DFT results

According to HSE06 hybrid DFT, InGeP (R3m) has an enthalpy of formation of 0.1 eV per atom.